Q: What does r²SCAN+U give for BaSr7CoFe7O24 (space group R3m, no. 160)?
A: The size of the Co NMR quadrupolar coupling CQ is 194 MHz and the maximum cobalt nuclear quadrupole resonance (NQR) frequency is 41.6 MHz.

Task: estimate the r2SCAN result for Sc5Co2In2Ga (space group P4/mbm, no. 127).
Answer: size of the In NMR quadrupolar coupling CQ 114 MHz, maximum indium nuclear quadrupole resonance (NQR) frequency 18.8 MHz, Vzz at the Ga nucleus 6.34 ×10²¹ V/m², EFG asymmetry (Ga) 0.00, size of the Ga NMR quadrupolar coupling CQ 26.2 MHz and maximum gallium nuclear quadrupole resonance (NQR) frequency 13.1 MHz

Task: estimate the r2SCAN result for Mg2PdBi (space group P4/mmm).
Answer: size of the Pd NMR quadrupolar coupling CQ 58.0 MHz, maximum palladium nuclear quadrupole resonance (NQR) frequency 17.4 MHz, Vzz at the Bi nucleus -18.7 ×10²¹ V/m², EFG asymmetry (Bi) 0.00, size of the Bi NMR quadrupolar coupling CQ 191 MHz and maximum bismuth nuclear quadrupole resonance (NQR) frequency 31.8 MHz

Q: What does r2SCAN give for Ti2RuGe2 (space group P4/mbm, no. 127)?
A: The size of the Ru NMR quadrupolar coupling CQ is 22.7 MHz, the maximum ruthenium nuclear quadrupole resonance (NQR) frequency is 6.81 MHz, the Vzz at the Ge nucleus is 7.68 ×10²¹ V/m², the EFG asymmetry (Ge) is 0.21, the size of the Ge NMR quadrupolar coupling CQ is 36.4 MHz and the maximum germanium nuclear quadrupole resonance (NQR) frequency is 6.04 MHz.

Task: estimate the r2SCAN result for ordered Sr0.5Ca0.5ZnSi (space group P-3m1, no. 164).
Answer: size of the Ca NMR quadrupolar coupling CQ 0.171 MHz, maximum calcium nuclear quadrupole resonance (NQR) frequency 0.037 MHz, Vzz at the Zn nucleus 12.1 ×10²¹ V/m², EFG asymmetry (Zn) 0.00, size of the Zn NMR quadrupolar coupling CQ 35.6 MHz and maximum zinc nuclear quadrupole resonance (NQR) frequency 10.7 MHz

Q: What does r2SCAN give for ScAu2Al2 (space group I4/mmm, no. 139)?
A: The size of the Al NMR quadrupolar coupling CQ is 2.14 MHz and the maximum aluminum nuclear quadrupole resonance (NQR) frequency is 0.643 MHz.

Q: What does r2SCAN give for Ti2Ni9Sb (space group P4/mmm)?
A: The size of the Sb NMR quadrupolar coupling CQ is 61.3 MHz and the maximum antimony nuclear quadrupole resonance (NQR) frequency is 18.4 MHz.

Q: What does r2SCAN give for SrScIrO6 (space group P312, no. 149)?
A: The size of the Sc NMR quadrupolar coupling CQ is 7.27 MHz, the maximum scandium nuclear quadrupole resonance (NQR) frequency is 1.56 MHz, the Vzz at the O nucleus is 6.12 ×10²¹ V/m², the EFG asymmetry (O) is 0.63, the size of the O NMR quadrupolar coupling CQ is 3.79 MHz and the maximum oxygen nuclear quadrupole resonance (NQR) frequency is 1.07 MHz.

Task: estimate the r²SCAN+rVV10 result for gallium niobate (space group I-4, no. 82).
Answer: size of the Nb NMR quadrupolar coupling CQ 4.00 MHz, maximum niobium nuclear quadrupole resonance (NQR) frequency 0.666 MHz, Vzz at the O nucleus 5.93 ×10²¹ V/m², EFG asymmetry (O) 0.09, size of the O NMR quadrupolar coupling CQ 3.67 MHz and maximum oxygen nuclear quadrupole resonance (NQR) frequency 1.10 MHz

Task: estimate the r²SCAN+U result for magnesium cobalt pyrophosphate (space group P-1, no. 2).
Answer: size of the Co NMR quadrupolar coupling CQ 81.2 MHz and maximum cobalt nuclear quadrupole resonance (NQR) frequency 15.9 MHz

Q: What does r2SCAN give for ScNiAl (space group Pnma)?
A: The size of the Ni NMR quadrupolar coupling CQ is 22.1 MHz, the maximum nickel nuclear quadrupole resonance (NQR) frequency is 12.7 MHz, the Vzz at the Al nucleus is 1.33 ×10²¹ V/m², the EFG asymmetry (Al) is 0.96, the size of the Al NMR quadrupolar coupling CQ is 4.70 MHz and the maximum aluminum nuclear quadrupole resonance (NQR) frequency is 1.25 MHz.

Q: What does r2SCAN give for KNbS2 (space group P63/mmc)?
A: The size of the Nb NMR quadrupolar coupling CQ is 31.6 MHz, the maximum niobium nuclear quadrupole resonance (NQR) frequency is 5.26 MHz, the Vzz at the S nucleus is -2.11 ×10²¹ V/m², the EFG asymmetry (S) is 0.00, the size of the S NMR quadrupolar coupling CQ is 3.53 MHz and the maximum sulfur nuclear quadrupole resonance (NQR) frequency is 1.77 MHz.

Q: What does r2SCAN give for BiIn2MoO8 (space group Cmmm, no. 65)?
A: The size of the In NMR quadrupolar coupling CQ is 133 MHz, the maximum indium nuclear quadrupole resonance (NQR) frequency is 21.8 MHz, the Vzz at the Mo nucleus is -3.58 ×10²¹ V/m², the EFG asymmetry (Mo) is 0.54, the size of the Mo NMR quadrupolar coupling CQ is 1.91 MHz and the maximum molybdenum nuclear quadrupole resonance (NQR) frequency is 0.544 MHz.

Task: estimate the r2SCAN result for BaAgIn2Ge (space group I4mm).
Answer: size of the Ge NMR quadrupolar coupling CQ 10.3 MHz and maximum germanium nuclear quadrupole resonance (NQR) frequency 1.71 MHz

Q: What does r2SCAN give for BaPdAl3 (space group I4mm, no. 107)?
A: The size of the Pd NMR quadrupolar coupling CQ is 37.5 MHz and the maximum palladium nuclear quadrupole resonance (NQR) frequency is 11.3 MHz.

Q: What does r²SCAN+rVV10 give for Sr2ZnZrSe5 (space group Cmc21)?
A: The size of the Zr NMR quadrupolar coupling CQ is 22.9 MHz and the maximum zirconium nuclear quadrupole resonance (NQR) frequency is 6.84 MHz.